When LaRu2In2B (space group P4/mmm) is calculated with PET-OMat-S (machine-learned potential), the lowest zone-center optical phonon frequency (negative if imaginary) is 66.74 cm^-1.
We ran r2SCAN on Ir2Cu2Pt (space group C2/m) and found that its lowest zone-center optical phonon frequency (negative if imaginary) is 46.85 cm^-1.